Ni$_{15}$CrSb$_4$ in P4/mmm by r2SCAN meta-GGA => unit cell volume (20 atoms) 245.4 Å³
Li$_8$Se$_3$O in Pm$\bar{3}$m by PET-OMAD-S+D3(BJ) (machine-learned potential) => unit cell volume (Z = 1) 167.3 Å³